Calculated properties

1. Mo<sub>2</sub>Si<sub>4</sub>O<sub>23</sub>P<sub>4</sub> (P-1), 300 K: r²SCAN+U phonon thermal conductivity in the b direction inside one 100 nm grain 1.3 W/(m·K)
2. GaIn<sub>2</sub>BiS<sub>6</sub> (P2<sub>1</sub>/m): r²SCAN+rVV10 largest phonon frequency in the Brillouin zone 414 cm^-1, ω<sub>LO</sub>,max at Γ 414 cm^-1, average phonon frequency 193 cm^-1, Debye temperature from the mean phonon frequency 371 K, width of the widest forbidden frequency range between phonon bands 27 cm^-1, zero-point energy correction 35.9 meV per atom
3. VN/SiGe (001) Schottky junction: r²SCAN with HSE06 band edges (remark: this method failed its lab check) Schottky barrier height for electrons 0.87 eV, Schottky barrier height for holes 0.16 eV
4. In<sub>2</sub>ZnPdRh<sub>2</sub>Zr<sub>3</sub> (Amm2): DFT-r2SCAN electric field gradient (EFG) V<sub>zz</sub> at zinc nuclei 1.72 ×10²¹ V/m², η<sub>Q</sub>(Zn) 0.57, absolute value of eQV_zz/h at the zinc nucleus 5.08 MHz, highest ν<sub>NQR</sub>(Zn) 1.44 MHz, electric field gradient (EFG) V<sub>zz</sub> at indium nuclei 7.47 ×10²¹ V/m², η<sub>Q</sub>(In) 0.70